Computed values

cubic MgCu2In (Fm-3m) / DFT (r2SCAN) / plasma energy ħω_p: 7.81 eV / RMS Fermi velocity: 13.5 ×10⁵ m/s / bulk resistivity × electron mean free path: 11.0 ×10⁻¹⁶ Ω m²
tetragonal Ba3SrCl8 (I4/mmm) / r²SCAN+rVV10 / volume per atom: 31.2 Å3/atom
cubic Rb2NaIrO6 (Fm-3m) / DFT (r2SCAN) / me*: 1.20 m₀
orthorhombic Ba2In2O5, for T = 600 K / DFT (r2SCAN) / cubic-to-harmonic force ratio in percent at classical thermal displacements: 28 / 100 × τ_4ph⁻¹/τ_total⁻¹ for heat-carrying modes: 14 / percentage contribution of tunneling to thermal conductivity: 30
Ga4Te3S (P63mc) / TASK / calculated VBM–CBM gap: 1.30 eV
LiFeF6 (P42nm) / r²SCAN+U / average Bader volume per Li atom: 3.0 Å³ / average Bader volume per Fe atom: 5.6 Å³ / average Bader volume per F atom: 13.8 Å³
PtAuZn6 (C2/m) / DFT (r2SCAN) / Pt 5d contribution to N(EF) in states per eV per Pt atom: 0.17 / Au 5d contribution to N(EF) in states per eV per Au atom: 0.052 / Zn 3d contribution to N(EF) in states per eV per Zn atom: 0.006
V3SnN (Pm-3m) / GAM / lowest zone-center optical phonon frequency (negative if imaginary): 101.4 cm^-1